Task: estimate the PET-OMat-S+D3(BJ) (machine-learned potential) result for AgHSe (space group Aem2) (+3% equibiaxial strain in (100)).
Answer: energy relative to the unstrained cell 2.753 meV/atom and mean in-plane stress, positive in tension 0.624 GPa

Task: estimate the GGA-PBEsol result for Ag2PbBr4 (space group C2/m) (-0.75% biaxial strain in the (010) plane) (remark: doubtful).
Answer: energy relative to the unstrained cell 0.222 meV/atom

Q: What does WC give for Co₆Hf₂B (space group Fm3̄m) (+1.5% equibiaxial strain in (001))?
A: The energy relative to the unstrained cell is 4.777 meV/atom and the mean in-plane stress, positive in tension is 4.673 GPa.

Q: What does r²SCAN give for Pd9NiAg2 (space group P4/mmm) (-2% biaxial strain in the (001) plane) (remark: doubtful)?
A: The energy relative to the unstrained cell is 6.104 meV/atom and the mean in-plane stress, positive in tension is -3.456 GPa.

Task: estimate the PET-OMat-S (machine-learned potential) result for SnSi₄Ge₄C (space group Cm) (+1.5% equibiaxial strain in (100)).
Answer: energy relative to the unstrained cell 4.416 meV/atom and mean in-plane stress, positive in tension 2.266 GPa

Q: What does HSE give for Cu₃AsS₄ (space group P4̄3m) (+2.4% equibiaxial strain in (001))?
A: The energy relative to the unstrained cell is 5.630 meV/atom and the mean in-plane stress, positive in tension is 1.992 GPa.

Task: estimate the r²SCAN result for YNiSb (space group F-43m) (+1.6% biaxial strain in the (001) plane).
Answer: energy relative to the unstrained cell 7.227 meV/atom and mean in-plane stress, positive in tension 3.407 GPa

Task: estimate the r²SCAN result for B₅P₃Sb₂ (space group R3m) (+2% equibiaxial strain in (0001)).
Answer: energy relative to the unstrained cell 11.71 meV/atom and mean in-plane stress, positive in tension 6.345 GPa